When a neutral Li interstitial in half-Heusler ErAuSn in F-43m (24-atom cell) is calculated with PBEsol, the spin polarisation in the vicinity of the Fermi level is -85.13 %, the net spin magnetisation per cell is 21.21 Bohr magnetons and the largest single-site spin moment (m_max) is 2.584 Bohr magnetons.
We ran r²SCAN+rVV10 on a film of perovskite NdScO3(100) on rhombohedral BaTiO3(11-20) and found that its interface separation energy is 2.77 J/m², its minimum atom–atom distance between film and substrate is 2.01 Å and its interface dipole is 0.08 eV.
We ran r2SCAN on hexagonal Zn4YSr in P6/mmm, no. 191 and found that its ε_1 at 633 nm is -4.3 and its imaginary dielectric function ε_2(633 nm) is 13.
We ran r²SCAN+rVV10 and r²SCAN on monoclinic Pb4(CO3)Cl6·H2O in P2_1/m, no. 11 and found that its Fröhlich α (electrons) is 3.31, its electron polaron binding energy is 93 meV, its polaronic electron mass is 1.1 m_0, its hole Fröhlich parameter α_h is 5.94 and its average LO phonon energy is 27 meV.
When tetragonal W5TiSb2 in P-4m2, no. 115 is calculated with MACE-MPA-0 (machine-learned potential), the compression modulus is 302 GPa.
We ran PBEsol on cubic aluminum vanadate (AlVO4) in F-43m, no. 216 (at a pressure of 1.5 GPa) (remark: without LO-TO splitting) and found that its highest Γ-point phonon frequency is 1059 cm⁻¹.
We ran r2SCAN on tetragonal Pb2Nb3 in P4/mbm, no. 127 and found that its DOS within ~0.2 eV of E_F is 0.684 states/eV per atom.
When tetragonal InFeSc2 in P4/mmm, no. 123 is calculated with r2SCAN, the calculated E_g is 0.0 eV.
When inverse spinel nickel ferrite in Imma, no. 74 is calculated with r2SCAN, the total magnetic moment per atom is 0.3 μ_B/atom. As measured, NiFe2O4 (spinel, Fd-3m) has a saturation moment per atom of 0.329 μB (low temperature).
When P-3m1 MgI2(0001) on P63/mmc SrIn2P2(0001), fit 2 is calculated with r²SCAN+rVV10, the interface separation energy is 0.247 J/m², the minimum atom–atom distance between film and substrate is 3.75 Å and the interface dipole is -0.677 eV.
When D03-ordered triiron aluminide is calculated with LAK, the total magnetic moment per atom is 2.0 μ_B/atom. When it is measured, the saturation moment per atom is 1.3 μB.
When orthorhombic Rh2Ba6Se in Pnnm, no. 58 is calculated with HSE06, the calculated E_g is 0.0 eV.
When orthorhombic ZrPTe in Immm, no. 71 is calculated with r2SCAN, the d_NN(P–P) is 2.22 Å, the nearest-neighbour bond length d(Zr–P) is 2.70 Å and the nearest-neighbour bond length d(Zr–Te) is 2.98 Å.
We ran r²SCAN+rVV10 on rhombohedral Cs6OCl4 in R-3c, no. 167 (remark: without LO-TO splitting) and found that its highest Γ-point phonon frequency is 230 cm⁻¹.
We ran r²SCAN with HSE06 band edges on a La substitutional on Sr in tetragonal MgSrSbF in P4/nmm, no. 129 (in the growth limit that most favours this defect) (remark: further charges may be stable) and found that its formation energy for E_F in the middle of the band gap is 0.16 eV.
We ran r²SCAN+rVV10 with HSE06 band edges on Tm on Ca's site in CaBr2·6H2O in P321 (in the growth that favours it most) and found that its defect formation energy at the valence band maximum (q = +1) is -1.04 eV.
When monoclinic VZrSi2O7 in C2, no. 5 is calculated with r²SCAN+U shifted to the HSE06 gap, the refractive index in the long-wavelength limit is 1.82, the optical permittivity ε_opt is 3.31, the refractive index at 589 nm is 1.86, the long-wavelength Δn is 0.069, the Δn at 589 nm is 0.095 and the Abbe number (ν_d) is 23.
We ran r²SCAN shifted to the HSE06 gap on hexagonal CrBeEr3S7 in P6_3, no. 173 (remark: 4f levels left out) and found that its calculated absorption onset relative to the band gap is 0.03 eV, its absorption threshold for vertical transitions at α = 10 μm⁻¹ is 3.16 eV, its optical absorption coefficient for vertical transitions at a wavelength of 589 nm is 0.00 per μm and its ideal solar cell efficiency η (thickness L = 0.5 μm, direct absorption) is 19.2 %.
We ran r2SCAN on monoclinic Sc6AsSe3 in P2_1/m, no. 11 and found that its ħω_p is 1.54 eV, its Fermi velocity v_F (rms) is 2.02 ×10⁵ m/s, its figure of merit ρ_0λ is 45.1 ×10⁻¹⁶ Ω m², its min. plasma freq. is 1.32 eV, its maximum plasma energy ħω_p is 1.73 eV and its figure of merit ρλ along the optimal transport axis is 36.2 ×10⁻¹⁶ Ω m².
We ran r2SCAN on wurtzite ZnTe in P63mc and found that its m_h* (harmonic average over directions) is 0.281 m_0. In the lab, ZnTe (zincblende, F-43m) shows a hole mass of 0.68 m_e (300 K).
We ran r²SCAN+rVV10 on Ga2BiAs in I-42d and found that its V_zz(Ga) is -1.68 ×10²¹ V/m², its EFG asymmetry (Ga) is 0.79, its magnitude of C_Q(Ga) is 6.93 MHz, its highest ν_NQR(Ga) is 3.81 MHz and its EFG asymmetry (Bi) is 0.00.
When triclinic In4Au5Mg in P1, no. 1 is calculated with r2SCAN, the formation energy from the elements is -0.3 eV atom⁻¹.
When tetragonal Bi2NiLa in P4/nmm, no. 129 is calculated with r²SCAN+rVV10, the magnitude of C_Q(Ni) is 3.12 MHz and the highest ν_NQR(Ni) is 1.56 MHz.
We ran r2SCAN on monoclinic Sc2Y3S7 in Cm, no. 8 and found that its second-order elastic constant C44 is 34.5 GPa, its second-order elastic constant C55 is 43.4 GPa, its second-order elastic constant C66 is 62.1 GPa, its second-order elastic constant C15 is -8.1 GPa, its second-order elastic constant C25 is -2.2 GPa and its second-order elastic constant C35 is -1.9 GPa.
We ran r2SCAN on orthorhombic NaKS3 in Cmc2_1, no. 36 and found that its E_g (r2SCAN, no SOC) is 1.55 eV.
We ran HSE06+SOC on conduction electrons in monoclinic aluminum niobate (AlNbO4) in P2/c, no. 13 and found that its thermopower at 900 K for a doping level of 1e+18 cm⁻³ is -792 uV/K, its thermopower at 900 K for a doping level of 1e+19 cm⁻³ is -593 uV/K, its thermopower at 900 K for a doping level of 1e+20 cm⁻³ is -396 uV/K and its thermopower at 900 K for a doping level of 1e+21 cm⁻³ is -210 uV/K.
When Ta2ZrC2Si in I4mm is calculated with PBEsol, the lowest optical phonon frequency at Γ (imaginary shown as negative) is 69.67 cm⁻¹.
We ran r²SCAN+rVV10 on monoclinic IrBiO3 in Pc, no. 7 and found that its formation energy from the elements is -1.0 eV atom⁻¹.
When orthorhombic Ga2InNi in Cmcm, no. 63 is calculated with r2SCAN, the mean Bader basin volume V_Bader of Ni is 14.3 Å³, the mean Bader basin volume V_Bader of In is 18.6 Å³ and the mean Bader basin volume V_Bader of Ga is 16.1 Å³.
We ran r2SCAN on Pd3PtZn in C2/c and found that its V/N is 15 Å^3/atom.
When orthorhombic ordered RbKSe0.5S0.5 in Pmn2_1, no. 31 (ε_biax = +0.5% in the (010) plane) is calculated with CAM-B3LYP, the calculated E_g is 5.7 eV.
We ran PBEsol+D3 on monoclinic silane (SiH4) in C2/c, no. 15 (at a pressure of 8 GPa) (remark: doubtful: it relaxed to a cell whose proportions differ from the given one's by over 8%) and found that its V/N is 7 Å^3/atom.